First-principles data

crystal  space group  functional  result
GaInAsSb  P3m1, trigonal  DFT (LDA)  cell volume 110.8 Å³; number of formula units Z 1
ZnCaSrP₂  Cmc2₁, orthorhombic  DFT (r2SCAN)  unit cell volume 490.0 Å³; number of atoms in the cell 20; volume per atom 24.50 Å³
MoCrB₄  P6̄m2, hexagonal  DFT-PBEsol  volume of the unit cell (12 atoms) 100.3 Å³
Pd2CuSn  Pmmm  DFT (r2SCAN)  cell volume (16 atoms) 247.4 Å³
K2GaAlTeSe3  Cmmm  hybrid DFT (HSE06)  cell volume V 907.8 Å³; number of atoms in the cell 32; volume per atom 28.37 Å³
Cs2K3Zn5As5  Amm2  r2SCAN+rVV10  unit cell volume (30 atoms) 834.0 Å³; volume per atom 27.80 Å³
Ga₄Cu₂Y₃  C2/m, monoclinic  DFT (r2SCAN)  cell volume (18 atoms) 351.2 Å³; volume per atom 19.51 Å³
TaHf₆C₇  C2/m, monoclinic  DFT-PBE  unit-cell volume (Z = 2) 345.0 Å³
MnMgRbCl₆  C2, monoclinic  DFT-PBEsol  unit cell volume (18 atoms) 504.9 Å³
BeCd₂SeTe₂  P3m1, trigonal  DFT (r2SCAN)  cell volume V (Z = 1) 172.4 Å³; volume per atom 28.73 Å³
MgTi2Co3  P4/mmm  MACE-MPA-0 (machine-learned potential)  conventional cell volume 81.03 Å³; number of formula units Z 1
barium tritelluride (BaTe₃)  P4̄2₁m, tetragonal  r2SCAN+rVV10  cell volume V 280.2 Å³; number of formula units Z 2
ZnCdSSe  Cm  PET-OMat-S (machine-learned potential)  unit cell volume 397.3 Å³; number of formula units Z 4; volume per atom 24.83 Å³
In₂AuAg₅  I4/mmm, tetragonal  DFT-PBEsol  unit-cell volume (Z = 2) 284.2 Å³; volume per atom 17.76 Å³
Ag2HfWO6  R-3  r2SCAN+D3(BJ)  unit cell volume (hexagonal axes) 364.2 Å³; number of formula units Z 3
CoMgIO₆  P312, trigonal  DFT (r2SCAN)  cell volume (9 atoms) 94.68 Å³
SnSi₂  Fm3̄m, cubic  GFN1-xTB (tight binding)  unit cell volume 261.8 Å³; number of formula units Z 4
HgSrF₃  R3c, rhombohedral  DFT-PBEsol  conventional cell volume (hexagonal axes) 563.3 Å³; number of atoms in the cell 30; volume per atom 18.78 Å³
hcp iron  -  DFT (r2SCAN)  cell volume (2 atoms) 24.34 Å³
ZnAuPt₂  Pmm2, orthorhombic  rMS-RPBEl  unit-cell volume (4 atoms) 60.89 Å³
Pb₄S₃Se  P2₁/m, monoclinic  DFT-PBEsol  cell volume 422.3 Å³; number of formula units Z 2
C₂₄H₂₀FeN₁₀O₂  P1̄, triclinic  r2SCAN+rVV10  volume of the conventional unit cell (57 atoms) 584.2 Å³
kesterite InZn₂CuS₄  -  DFT (r2SCAN)  cell volume V (16 atoms) 325.8 Å³
Nb8AsP7  Cmm2  r2SCAN+rVV10  volume of the unit cell 514.0 Å³; number of formula units Z 2